First-principles data

1. ordered Zn0.6Hg0.4Te (R3m): DFT (r2SCAN) cell volume V (hexagonal axes, 30 atoms) 936.8 Å³
2. C11b tungsten disilicide: LAK cell volume V 81.30 Å³, number of atoms in the cell 6